Simulation summary

BaAg2SnF8 (P2/m) was studied in DFT-r2SCAN, where its Fröhlich coupling constant α for electrons equals 4.52, its conduction-band polaron binding energy equals 152 meV, its conduction-band polaron mass equals 1.7 m₀, its hole–LO-phonon Fröhlich coupling α_h equals 17.2 and its mean longitudinal optical phonon energy equals 31 meV. Within DFT-r2SCAN, Cu4Ga3AlSe8 (P1) is found to have a Fröhlich coupling constant α for electrons of 0.155, a conduction-band polaron binding energy of 5.0 meV, a conduction-band polaron mass of 0.11 m₀, a hole–LO-phonon Fröhlich coupling α_h of 0.333, an E_b (hole polaron) of 11 meV and a mean longitudinal optical phonon energy of 32 meV. Within r2SCAN+rVV10 and r2SCAN, BaMgSnTe3 (P21/m) is found to have a Fröhlich coupling constant α for electrons of 1.84, a conduction-band polaron binding energy of 32 meV, a conduction-band polaron mass of 0.89 m₀ and a mean longitudinal optical phonon energy of 17 meV. NASICON-type NaSn2(PO4)3 (R-3) was studied in DFT-r2SCAN, where its Fröhlich coupling constant α for electrons equals 2.62, its conduction-band polaron binding energy equals 170 meV, its conduction-band polaron mass equals 0.87 m₀ and its mean longitudinal optical phonon energy equals 63 meV. Within r2SCAN+rVV10 and r2SCAN, BeCdSn2As4 (I-4) is found to have a Fröhlich coupling constant α for electrons of 0.060, a conduction-band polaron binding energy of 1.7 meV, a conduction-band polaron mass of 0.052 m₀, a hole–LO-phonon Fröhlich coupling α_h of 0.135 and an E_b (hole polaron) of 3.7 meV. SrZrN2 (R-3m) was studied in DFT-r2SCAN, where its Fröhlich coupling constant α for electrons equals 0.875, its conduction-band polaron binding energy equals 57 meV, its conduction-band polaron mass equals 0.34 m₀, its hole–LO-phonon Fröhlich coupling α_h equals 1.13, its E_b (hole polaron) equals 73 meV and its effective mass of the hole polaron equals 0.67 m₀. ScAlTe3 (Ama2) was studied in r2SCAN+rVV10 and r2SCAN, where its Fröhlich coupling constant α for electrons equals 0.889, its conduction-band polaron binding energy equals 27 meV, its conduction-band polaron mass equals 0.83 m₀, its hole–LO-phonon Fröhlich coupling α_h equals 0.605, its E_b (hole polaron) equals 18 meV and its effective mass of the hole polaron equals 0.39 m₀. Ag2MgGeTe4 (I-42m) was studied in r2SCAN+rVV10 and r2SCAN, where its Fröhlich coupling constant α for electrons equals 0.112, its conduction-band polaron binding energy equals 2.6 meV, its conduction-band polaron mass equals 0.084 m₀, its hole–LO-phonon Fröhlich coupling α_h equals 0.251, its E_b (hole polaron) equals 5.9 meV and its effective mass of the hole polaron equals 0.47 m₀. Within DFT-r2SCAN, ZnGeP2 (P-4m2) is found to have a Fröhlich coupling constant α for electrons of 0.085, a conduction-band polaron binding energy of 3.9 meV, a conduction-band polaron mass of 0.18 m₀, a hole–LO-phonon Fröhlich coupling α_h of 0.118, an E_b (hole polaron) of 5.4 meV and an effective mass of the hole polaron of 0.33 m₀. Ag2GaAlO4 (I-4) was studied in DFT-r2SCAN, where its Fröhlich coupling constant α for electrons equals 1.46, its conduction-band polaron binding energy equals 65 meV, its conduction-band polaron mass equals 0.39 m₀, its hole–LO-phonon Fröhlich coupling α_h equals 5.67 and its mean longitudinal optical phonon energy equals 44 meV. Within DFT-r2SCAN, PbZrO4 (I41/a) is found to have a Fröhlich coupling constant α for electrons of 2.05, a conduction-band polaron binding energy of 89 meV, a conduction-band polaron mass of 0.63 m₀, a hole–LO-phonon Fröhlich coupling α_h of 6.60 and a mean longitudinal optical phonon energy of 42 meV. ordered Hf0.5Ti0.5O2 (I41md) was studied in DFT-r2SCAN, where its Fröhlich coupling constant α for electrons equals 4.59, its conduction-band polaron binding energy equals 389 meV, its hole–LO-phonon Fröhlich coupling α_h equals 3.38, its E_b (hole polaron) equals 281 meV, its effective mass of the hole polaron equals 4.4 m₀ and its mean longitudinal optical phonon energy equals 79 meV.